Calculations on CsRbAgInCl6 [F-43m] with PET-MAD-S 1.6 (machine-learned potential) yield a volume of the conventional unit cell of 1148 Å³, a number of atoms in the cell of 40 and a volume per atom of 28.69 Å³.
Calculations on tetragonal MgCdZn2Te4 [P-42m, tetragonal] with mBEEF yield a conventional cell volume of 252.8 Å³, a number of formula units Z of 1 and a volume per atom of 31.60 Å³.
Calculations on CaGa2VO6 [C2/c] with r2SCAN+U yield a unit cell volume of 520.8 Å³ and a number of formula units Z of 4.
With EAM (force field), we obtain for cubic TaAg3 [Pm-3m, cubic] a volume of the conventional unit cell (4 atoms) of 68.38 Å³.
With DFT (r2SCAN), we obtain for triclinic LaY2PS2 [P1, triclinic] a volume of the unit cell of 279.1 Å³, a number of formula units Z of 2 and a volume per atom of 23.26 Å³.
With DFT (PBE), we obtain for costibite CoSbS a unit cell volume (6 atoms) of 103.4 Å³ and a volume per atom of 17.24 Å³.
Calculations on tetragonal Na2Ti2Sb2O [I4/mmm, tetragonal] with hybrid DFT (HSE06) yield a conventional cell volume of 289.5 Å³ and a number of atoms in the cell of 14.
Calculations on monoclinic Al4PSb3 [Cm, monoclinic] with DFT (PBEsol) yield a volume of the conventional unit cell of 429.8 Å³, a number of formula units Z of 2 and a volume per atom of 26.86 Å³.